r2SCAN+rVV10 gives AgCd2GaTe4 in #121 an electron effective mass in the ab plane of 0.099 mₑ and an electron effective mass m_e* along the c direction of 0.096 mₑ.
r2SCAN+rVV10 predicts that ML h-BN supported on TiC(100) has an unrelaxed work of separation W_sep of 0.422 J/m², a monolayer–substrate separation of 3.286 Å, a WF of the contact of 4.588 eV and a vacuum level with the sheet relative to that without it of -0.488 eV.
r2SCAN predicts that Nb3S in #121 has a colour parameter L* of 82, an a* value of 1, a CIELAB b* of 1 and a chroma C* of 1.
r2SCAN gives CaGa4O7 in #15 an electron effective mass along a direction 24° from the reciprocal axis c* of 0.37 mₑ, a m_e* along b of 0.38 mₑ and an electron effective mass along a direction 24° from [100] of 0.39 mₑ.